Calculated properties

DFT (r2SCAN) predicts that Mg3ZrPt4 (P4/mmm) has a PDOS(E_F) of zirconium 4d orbitals per eV per atom of Zr of 0.93 and a PDOS(E_F) of platinum 5d orbitals per eV per atom of Pt of 0.19.